Calculated properties

| Formula | Space group | System | Functional | Remark | Result |
|---|---|---|---|---|---|
| NaRh2GeAs | I4mm | - | r²SCAN | - | ħω_p (intraband, unscreened) 4.11 eV; lowest principal unscreened plasma frequency 3.63 eV; energy of the lowest-lying plasmon 15.72 eV; α<sub>s</sub> (opaque sample) 49 %; daylight transmission at 10 nm thickness 25 %; energy width ΔE of the hyperbolic window 0.00 eV |
| VNpBaO<sub>6</sub> | #149 | - | r²SCAN | - | volume 15.8 Å³ per atom |
| InCuNiHf | #216 | (100) face, top layer NiCu, then HfIn | r²SCAN | - | work function 4.44 eV |
| Hf2Nb2VC5 | R3m | Mo substituting for V, 1 in 4 | HSE06 | - | substitutional energy 0.72 eV |
| SnTl<sub>2</sub>MnPo<sub>4</sub> | #121 | - | r2SCAN+rVV10 | - | E(VB) − E(VB−1) in the spin channel of the valence-band maximum 0.15 eV |
| Fe<sub>3</sub>Ti<sub>3</sub>N | #227 | - | r²SCAN | - | unsigned quadrupole coupling constant (QCC) of N 0.080 MHz; frequency of the uppermost N NQR line 0.060 MHz |
| wurtzite gallium phosphide | #186 | phosphorus-site vacancy (V<sub>P</sub>), in the growth that favours it most | r2SCAN with HSE06 band edges | further charges may be stable | formation energy for E<sub>F</sub> in the middle of the band gap 2.85 eV |
| C<sub>11</sub>H<sub>11</sub>ClN<sub>2</sub>O<sub>3</sub> | #2 | - | r2SCAN+rVV10 | - | shear modulus G 4.6 GPa; Young modulus 12.6 GPa; Poisson's ratio ν 0.36; ρ 1.60 g/cm3; bulk modulus −V(∂P/∂V) 13.5 GPa; universal anisotropy index A^U 7.6 |
| Cd<sub>2</sub>CaP<sub>2</sub> | #164 | - | r²SCAN | - | magnetization M 0.00 Bohr magnetons per atom |
| Mg(VO)2(PO4)2·4H2O | I4/m | - | r2SCAN+U | - | E_above_hull 0.0 meV per atom; ρ 2.66 g/cm3 |
| Cd<sub>3</sub>SeS<sub>2</sub> | #43 | sulfur antisite on the cadmium site (S<sub>Cd</sub>), site 16b at 0.01 0.08 0.5, in the growth that favours it most | r2SCAN+rVV10 with HSE06 band edges | - | formation energy for E<sub>F</sub> in the middle of the band gap 2.15 eV |
| ZrIr2Pd | P4/mmm | - | r²SCAN | - | N(E<sub>F</sub>) 0.61 per eV per atom |
| Y<sub>3</sub>La<sub>2</sub>N<sub>4</sub> | #12 | - | r²SCAN | - | shear modulus G 69.1 GPa; Young modulus 168 GPa; Poisson's ratio ν 0.22; ρ 6.17 g/cm3; bulk modulus −V(∂P/∂V) 97.9 GPa; universal anisotropy index A^U 0.17 |
| Pd8Cu2Sb | C2/m | - | r²SCAN | - | ħω_p (intraband, unscreened) 3.96 eV; lowest principal unscreened plasma frequency 3.47 eV; LSPR quality factor −ε′/ε″ (λ = 633 nm) 0.44; α<sub>s</sub> (opaque sample) 34 %; daylight transmission at 10 nm thickness 24 %; energy width ΔE of the hyperbolic window 0.00 eV |
| Ti<sub>2</sub>CrBa<sub>3</sub>O<sub>9</sub> | #12 | - | r2SCAN+U | - | volume 12.6 Å³ per atom |
| CrTi3(PO4)6 | R3 | - | r²SCAN | - | theoretical direct band gap 0.77 eV |
| Ba3IrO7 | P4/mbm | - | r²SCAN | - | site-resolved magnetic moment (Ir) 0.43 μB |
| PbSb2O6-type calcium metaantimonate | #162 | -4.5% biaxial strain in the (0001) plane, other dimensions held | PET-OMat-S+D3(BJ) (machine-learned potential) | - | total energy per atom referenced to zero strain 68.62 meV per atom; avg. in-plane stress (+ = tension) -19.97 GPa |
| SnMgAg<sub>2</sub>S<sub>4</sub> | #82 | - | HSE06 | - | theoretical band gap 1.93 eV |
| PdSi/SiGe(110) Schottky junction | - | - | r²SCAN | - | interface energy 1.00 J/m² |
| Ni<sub>2</sub>CoFe | #139 | - | r²SCAN | - | d<sub>NN</sub>(Fe–Co) 2.46 Å; Ni–Ni nearest-neighbor distance 2.46 Å |
| C<sub>10</sub>H<sub>12</sub>Cl<sub>4</sub>MnN<sub>2</sub> | #2 | - | r2SCAN+rVV10 | - | Curie-Weiss temperature θ<sub>CW</sub> 0.24 K |
| Ni<sub>2</sub>Fe | #12 | - | r²SCAN | - | logarithmic derivative of the magnetic moment with respect to volume 0.50; bulk modulus −V(∂P/∂V) 201 GPa |
| Co<sub>3</sub>LuB<sub>2</sub> | #191 | - | r²SCAN | - | ε″ (interband, 0.5 eV) 45; ε″ (interband, 0.75 eV) 41; ε″ (interband, 1 eV) 35; ε″ (interband, 1.25 eV) 27; ε″ (interband, 1.5 eV) 28; ε″ (interband, 2 eV) 19 |
| MgAgSb | F-43m | (100) surface | r²SCAN | - | adsorption energy of intact H<sub>2</sub>O (r²SCAN) -0.81 eV |
| RhPdLi<sub>2</sub>F<sub>8</sub> | #65 | - | r²SCAN | - | site-resolved magnetic moment (Pd) 0.67 μB |
| BaScTe2 | R-3m | - | r2SCAN+rVV10 | - | bulk modulus 48 GPa |
| Mo<sub>2</sub>Zn<sub>3</sub>N<sub>4</sub> | #166 | - | r²SCAN | - | volume 11.3 Å³ per atom |
| RhCaSr | #64 | - | r²SCAN | - | Rh–Rh nearest-neighbor distance 2.64 Å; d<sub>NN</sub>(Ca–Rh) 2.90 Å; d<sub>NN</sub>(Sr–Rh) 3.01 Å |
| GaLa<sub>2</sub>Ge<sub>3</sub> | #25 | - | r²SCAN | - | ħω_p (intraband, unscreened) 4.05 eV; lowest principal unscreened plasma frequency 3.35 eV; energy of the lowest-lying plasmon 13.89 eV; LSPR quality factor −ε′/ε″ (λ = 633 nm) 0.52; α<sub>s</sub> (opaque sample) 39 %; daylight transmission at 10 nm thickness 31 % |
| InHf<sub>4</sub>N | #10 | - | r²SCAN | - | bulk modulus 137 GPa |
| TiSi/Si(100) Schottky junction, with Ca segregation | - | - | r2SCAN with HSE06 band edges | this method failed its lab check | Φ<sub>Bn</sub> 0.32 eV; Φ<sub>Bp</sub> 0.80 eV |